Simulation summary

C2/c BiO2(11-1) on F-43m CdTe(110) by r2SCAN+rVV10 → work of interfacial separation 0.680 J m⁻², smallest cross-interface atomic separation 2.08 Å, interface dipole potential -0.208 eV
trigonal BaMg$_{2}$Sb$_{2}$ (0001)/tetragonal TlSe (100) stack by r2SCAN+rVV10 with HSE06 band edges → VBO (BaMg$_{2}$Sb$_{2}$ − TlSe) 0.531 eV, CBO (BaMg$_{2}$Sb$_{2}$ − TlSe) 1.17 eV
trigonal Ni$_{2}$LaMgAs$_{2}$ (P$\bar{3}$m1) by PET-OMat-S (machine-learned potential) (remark: without LO-TO splitting) → highest Γ-point phonon frequency 278 cm^-1
tetragonal NiMnLaSi$_{2}$ (I$\bar{4}$m2) by r2SCAN → mean Mn spin magnetic moment including the spin polarization it induces 3.99 μ_B
monoclinic Ga$_{2}$PdRh (C2/m) by r2SCAN → principal component of the electric field gradient at the rhodium site -1.22 ×10²¹ V/m², η$_{Q}$(Rh) 0.62, principal component of the electric field gradient at the palladium site 2.35 ×10²¹ V/m², η$_{Q}$(Pd) 0.65, absolute value of the nuclear quadrupole coupling constant of palladium 37.5 MHz, highest-frequency Pd NQR line 10.5 MHz
tetragonal SnPtPd$_{2}$ (P4/mmm) by MACE-MPA-0 (machine-learned potential) → E$_{f}$ -0.48 eV/atom
HfS3 (P21/m), temperature: 300 by HSE06+D3 → κ$_{ph}$ at 300 K along the most thermally conductive direction, from the BTE at the HSE06 level 26.22 W/mK, κ$_{L}$,avg (300 K, isotopically pure, BTE, HSE06) 14.12 W/mK, 4-phonon scattering normalised by total scattering for heat-transporting modes at 300 K (phonon Boltzmann equation, HSE06 hybrid DFT) 8.7 %, phonon MFP at 50% of cumulative κ$_{L}$ at 300 K from the HSE06 Boltzmann transport equation 83.9 nm, lattice contribution to the a-axis thermal conductivity at 300 K (HSE06 + BTE) 13.39 W/mK, κ$_{lat}$ along the b axis at 300 K from the phonon Boltzmann equation in HSE06 26.22 W/mK
Cs$_{2}$Rb$_{3}$KCl$_{6}$ (C2/m) by HSE06 → calculated lowest direct bandgap 6.30 eV, calculated energy gap including spin-orbit interaction 6.26 eV